Formula  Symmetry  System  Theory  Remark  Spin polarisation near the Fermi level [%]
TaFePt₂ (100)  I4/mmm  3.8 Å thick  v2-sregTM  doubtful  16.32